Simulation summary

At the vdW-DF-cx level, Rb4Li4SeSTe2 (space group I4mm) shows a ΔH_mix relative to Rb₂Li₂SeTe (P4mm) and Rb₂Li₂STe (P4mm) of -0.053 meV/atom.

At the r2SCAN level, SrNbNO₂ (space group P4mm, tetragonal) (+3% shear strain between [100] and [001]) shows an avg. NN distance r_NN of 2.046 Å, a minimum first-shell distance around N of 1.799 Å and a maximum first-shell bond length around nitrogen of 1.799 Å.

At the HSE06 + SOC level, Al0.6875Ga0.3125N/AlN on AlN(10−10) (remark: this method failed a lab check: barrier for holes) shows a valence band offset of Al₀.₆₈₇₅Ga₀.₃₁₂₅N with respect to AlN of 0.289 eV.

At the r2SCAN level, CaYAgGe (space group F4̄3m, cubic) shows a CIE 1976 lightness of 73, a CIELAB a* (+ red, − green) of 3, a b* coordinate in CIELAB colour space of -10 and a C*_ab of 11.

At the r2SCAN level, Ba₃InRuIrO₉ (space group P6₃mc, hexagonal) shows a magnitude of the Ru quadrupole coupling constant of 27.0 MHz and a highest NQR transition frequency for Ru of 8.07 MHz.

At the rMS-RPBEl level, BaSrSe₂O₆ (space group R3̄, rhombohedral) shows a volume of 19.4 Å³/atom.

According to r2SCAN+rVV10, SrTeS₃ (space group Pna2₁, orthorhombic) has a calculated electronic band gap of 1.57 eV.

At the r2SCAN shifted to the HSE06 gap level, AgCuS (space group Cmcm, orthorhombic) shows a calculated offset of the absorption onset above the band gap of 0.29 eV, a direct optical absorption onset E_onset at 10 μm⁻¹ of 2.31 eV, a direct optical absorption coefficient α at λ = 589 nm of 7.4 per μm and an ideal solar cell efficiency for a 0.5 μm thick absorber with direct absorption only of 25.2 %.

According to r2SCAN, ZrTiPt₂Cu₂In₂ (space group P4̄m2, tetragonal) (remark: without LO-TO splitting) has a highest-frequency Γ mode without LO–TO splitting of 225 cm^-1.

At the r2SCAN+rVV10 level, CaZnBi (space group C2/m) shows an Im ε_inter at ħω = 3 eV of 22 and an Im ε_inter at ħω = 5 eV of 5.6.

According to r2SCAN, La₃Y₁₃O₂₄ (space group P1, triclinic) (remark: signs depend on the cell's orientation) has a linear electrooptic coefficient r32 (electronic only) of 0.02 pm/V, a linear electrooptic coefficient r13 (electronic only) of -0.01 pm/V, a linear electrooptic coefficient r21 (electronic only) of 0.06 pm/V, a linear electrooptic coefficient r62 (electronic only) of 0.06 pm/V, a linear electrooptic coefficient r31 (electronic only) of 0.01 pm/V and a linear electrooptic coefficient r11 (electronic only) of -0.09 pm/V.

According to r2SCAN+U, NaMn₆(P₃O₁₀)(P₂O₇)₂ (space group P2₁/m, monoclinic) has a T_CW of -4.1 K.

According to r2SCAN, the Mössbauer signal from 57Fe nuclei in FeIr₃Al₄ (space group P4/mmm, tetragonal) has a δ(Fe) relative to α-Fe of 0.27 mm/s, a Mössbauer quadrupole splitting of iron of 0.34 mm/s, an iron electric field gradient (V_zz) of 2.07 ×10²¹ V/m² and an EFG asymmetry parameter η at the Fe site of 0.00.

At the r2SCAN level, Ac₂PtO₄ (space group Cmce, orthorhombic) shows an electron m* (∥ b) of 1.5 m₀ and an electron effective mass along c of 1.5 m₀.

At the HSE06 level, ScPtPdZn (space group I4̄m2, tetragonal) shows a lowest zone-center optical phonon frequency (negative if imaginary) of 99.31 cm^-1.

At the r2SCAN level, Mg₈Pd₂Sn (space group Imm2, orthorhombic) shows a palladium electric field gradient (V_zz) of -1.41 ×10²¹ V/m², an EFG asymmetry parameter η at the Pd site of 0.59, a magnitude of the Pd quadrupole coupling constant of 22.5 MHz, a highest NQR transition frequency for Pd of 6.38 MHz, a tin electric field gradient (V_zz) of 1.92 ×10²¹ V/m² and an EFG asymmetry parameter η at the Sn site of 0.31.

According to r2SCAN, MgZn2O3 (space group Imm2) (at 300 K) has a cubic-to-harmonic force ratio in percent at classical thermal displacements of 21, a four-phonon percentage of the total scattering rate of heat-carrying phonons of 7 and a percentage contribution of tunneling to thermal conductivity of 0.00.

According to r2SCAN, MnCu₄Zn (space group P4/mmm, tetragonal) has a maximum spin moment within an atomic sphere of 3.84 Bohr magnetons.

At the r2SCAN level, the (011) surface of WMn2B4 (space group Immm) (ending in half a plane of W over Mn) shows an electron work function of 4.29 eV.

At the r2SCAN level, Ru₂Zn₃Sn₂ (space group Pnma, orthorhombic) shows an average interband dielectric loss factor ε″ over the 800–2500 nm band of 12.

According to r2SCAN and HSE06, Cu(IO₃)₂ (space group P2₁, monoclinic) (remark: signs depend on the cell's orientation) has a piezoelectric stress constant (e14) of 0.13 C/m2, a piezoelectric stress constant (e16) of 0.77 C/m2, a piezoelectric stress constant (e21) of 0.80 C/m2, a piezoelectric stress constant (e22) of 1.15 C/m2, a piezoelectric stress constant (e23) of 0.86 C/m2 and a piezoelectric stress constant (e25) of 0.16 C/m2.

At the PET-OMat-S (machine-learned potential) level, Nb6Mo5Cu (space group Immm) shows a volume of 16.7 Å³/atom.

At the r2SCAN shifted to the HSE06 gap level, PmCuOS (space group P4/nmm, tetragonal) shows an ordinary refractive index at 589 nm of 2.67 and a refractive index for 589 nm light polarised parallel to the c-axis of 2.52.

At the r2SCAN level, Cs₂TmLuO₄ (space group P3̄m1, trigonal) shows a valence-band separation E_v1 − E_v2 of 0.00 eV.